Calculated properties

[r2SCAN with independent particles and HSE06's gap] GeSiB2As4O13 (P1), gap: HSE06, wavelength: 589, thickness: 500: spread of the onset of absorption between polarisations = 0.19 eV, absorption coefficient at 589 nm = 0.00 per μm, limiting solar efficiency of a film 500 nm thick = 0.0 %, electronic permittivity by independent particles = 2.50, Abbe number = 40.1
[r2SCAN+rVV10 with independent particles and HSE06's gap] In2AlN3 (Cmc21): spread of the onset of absorption between polarisations = 0.05 eV, electronic permittivity by independent particles = 5.53, absorption coefficient at 589 nm = 0.46 per μm